DFT results

| formula | space group | system | theory | remark | result | experimental value |
|---|---|---|---|---|---|---|
| YHfN2 | R-3m | - | DFT-r2SCAN | - | DOS at E_F with SOC 0.21 per eV per atom; SOC-corrected cohesive energy 6.90 eV/atom | - |
| LiPuBr6 | C2/m | - | r2SCAN+rVV10 | - | V/N 30.5 A^3/atom | - |
| titanium(III) oxide chloride | Pmmn | - | r2SCAN+U+rVV10 | - | energy above the convex hull 0.0 meV/atom; crystal density 3.21 g/cc | density 3.14 g/cm³ (orthorhombic) |
| Ir2CaSr3O9 | P21/c | - | DFT-r2SCAN | - | compression modulus 146 GPa | - |
| C6H15NO8 | P21 | - | r2SCAN+rVV10 | - | C46 1.8 GPa | - |
| Ni3CdN | Pm-3m | (111) surface, ending in half a plane of N over Ni3Cd | DFT-r2SCAN | - | change in distance of the outermost N atoms from the slab midplane on relaxation -0.49 Å | - |
| Ba2MgV2Si4O14 | P1 | - | r2SCAN+U shifted to the HSE06 gap | - | calculated absorption onset energy minus bandgap 0.02 eV; threshold energy for direct absorption of 10 per micrometer 2.55 eV; direct absorption coefficient at 589 nm 0.00 per μm; ideal solar cell efficiency η (thickness L = 0.5 μm, direct absorption) 6.5 % | - |
| Cu2EuSi2 | I4/mmm | - | DFT-r2SCAN | - | mean imaginary part of the interband dielectric function from 800 to 2500 nm 35 | - |
| SrCo2As2O8 | P-1 | - | r2SCAN+U | without LO-TO splitting | highest optical phonon frequency at Γ 899 cm⁻¹ | - |
| PdGe2 | Pnnm | - | r2SCAN+rVV10 | - | E_f -0.19 eV/atom | - |
| InLa2N | Cmcm | - | DFT-r2SCAN | - | plasma frequency 3.14 eV; rms Fermi velocity ⟨v_F²⟩^(1/2) 4.03 ×10⁵ m/s; ρλ 21.1 ×10⁻¹⁶ Ω m²; plasma frequency along the direction where it is lowest 1.89 eV; plasma frequency along the direction where it is highest 3.88 eV; best-axis ρλ 14.1 ×10⁻¹⁶ Ω m² | - |
| Fe8Sr11BaO24 | C2/m | - | DFT-r2SCAN | - | modulus of rigidity 58 GPa; elastic modulus 151 GPa | - |
| Al4BaO7 | Pnma | - | DFT-r2SCAN | - | mean vibrational wavenumber of the Ba sublattice 67 cm⁻¹; mean vibrational wavenumber of the Al sublattice 488 cm⁻¹; mean vibrational wavenumber of the O sublattice 485 cm⁻¹ | - |
| SnBi2Te4 | R-3m | - | rev-vdW-DF2 | - | crystal density 7.32 g/cc; signed distance to the hull of all other phases (positive above) -5 meV/atom | density 7.49 g/cm³ (trigonal, calculated from lattice parameters) |
| Tl3NaRb4Br8 | R-3m | - | r2SCAN+rVV10 | - | principal EFG component V_zz at the Na site 0.086 ×10²¹ V/m²; η_Q(Na) 0.00; abs(C_Q) for Na 0.216 MHz; highest nuclear quadrupole resonance frequency of sodium 0.108 MHz; principal EFG component V_zz at the Tl site 2.37 ×10²¹ V/m²; η_Q(Tl) 0.85 | - |
| Bi4PtIr | P2/m | - | r2SCAN+rVV10 | - | iridium 5d density of states at the Fermi energy per eV per iridium atom 0.56; platinum 5d density of states at the Fermi energy per eV per platinum atom 0.23; bismuth 6s density of states at the Fermi energy per eV per bismuth atom 0.041; bismuth 6p density of states at the Fermi energy per eV per bismuth atom 0.62 | - |
| Ba5Cd2Sb4O2 | C2/m | electrons | HSE06 + SOC | - | (S²σ/τ)_max at T = 300 K 8.1 ×10¹⁰ W/(m K² s); (S²σ/τ)_max at T = 600 K 17 ×10¹⁰ W/(m K² s); (S²σ/τ)_max at T = 900 K 24 ×10¹⁰ W/(m K² s) | - |
| Mn2SrSb2 | P-3m1 | biaxially strained by -2% in the (0001) plane | DFT-PBEsol | not the ground state | ε_zz (z normal to the (0001) plane) 1.590 % | - |
| CrTi2S6 | C2/m | - | r2SCAN+rVV10 | - | mean force-constant self-term for Cr 153 N/m; mean force-constant self-term for Ti 144 N/m; mean force-constant self-term for S 132 N/m | - |
| (CH6N3)(C3H2O5N5)·H2O | P-1 | - | the RPA on formation and cohesion (on r2SCAN's orbitals) | - | E_coh (RPA) 3.98 eV/atom; formation energy in the random phase approximation -0.25 eV/atom | - |
| potassium hexafluoropalladate(IV) | P-3m1 | electrons in the conduction band | r2SCAN + SOC | - | (S²σ/τ)_max at T = 300 K 23 ×10¹⁰ W/(m K² s); (S²σ/τ)_max at T = 600 K 24 ×10¹⁰ W/(m K² s); (S²σ/τ)_max at T = 900 K 21 ×10¹⁰ W/(m K² s) | - |
| film of K(110) [Im-3m] on Gd2Sn2O7(110) [Fd-3m] | - | - | r2SCAN+rVV10 | - | minimum interfacial distance 2.47 Å; interface dipole Δ -1.24 eV | - |
| Cu2Sr2S3 | C2/m | - | DFT-r2SCAN | - | number of 3d electrons per copper atom in filled states 9.8; mean energy of the filled copper 3d states measured from the valence band edge -1.90 eV; number of 3p electrons per sulfur atom in filled states 5.3; mean energy of the filled sulfur 3p states measured from the valence band edge -3.34 eV | - |
| NbPa3K4O12 | Im-3m | - | DFT-r2SCAN | - | principal EFG component V_zz at the K site -1.17 ×10²¹ V/m²; η_Q(K) 0.00; abs(C_Q) for K 1.71 MHz; highest nuclear quadrupole resonance frequency of potassium 0.855 MHz; principal EFG component V_zz at the Pa site 9.71 ×10²¹ V/m²; η_Q(Pa) 0.00 | - |
| PrCuO2 | R-3m | - | DFT-r2SCAN | - | bulk-to-shear modulus ratio 4.17; speed of longitudinal sound waves 5.20 km s⁻¹; shear sound velocity 2.22 km s⁻¹; v_m 2.51 km s⁻¹; Θ_D 287 K; κ_ph,min 0.79 W/mK | - |
| Y3H3I2ClBr3 | Cm | - | rVV10 | doubtful | CBM effective mass 0.96 mₑ | - |
| zirconium disulphide | P-3m1 | - | AMSET without the carriers' screening of phonons (r2SCAN's bands fitted to HSE06's, with spin-orbit coupling) | - | hole mobility at 600 K (AMSET) 11 cm²/(V s); thermoelectric power from AMSET for 10¹⁹ holes/cm³ at 600 K 379 μV K⁻¹; second-best-axis μ_p at 600 K computed with AMSET 4 cm²/(V s); 1/τ_POP (holes, pure crystal, 600 K) 236.3 per ps; polar optical phonon (POP) fraction of intrinsic hole scattering at 600 K 92 %; hole conductivity σ_p from AMSET (10¹⁹ holes/cm³, 600 K) 15 S/cm | - |
| Pt3Co | R-3m | - | DFT-r2SCAN | - | color coordinate L* 87; CIELAB red-green coordinate a* 2; yellowness (b*) 3; CIE 1976 a,b chroma 4 | - |
| InGa3P2As2 | P-4m2 | - | DFT (LDA) | - | E_f -0.30 eV/atom | - |
| NdTeCl | P4/nmm | holes | DFT-HSE06 | - | thermopower S with 1e+18 carriers/cm³ at 900 K 610 μV K⁻¹; thermopower S with 1e+19 carriers/cm³ at 900 K 440 μV K⁻¹; thermopower S with 1e+20 carriers/cm³ at 900 K 246 μV K⁻¹; thermopower S with 1e+21 carriers/cm³ at 900 K 94 μV K⁻¹ | - |
| TiCuS2 | P2/m | - | r2SCAN+rVV10 | the magnetic order is undecided | magnetization M 0.03 μ_B/atom | - |
| α-trizinc divanadate | - | - | perturbation theory (r2SCAN) | - | ε_∞ used in AMSET 4.6 | - |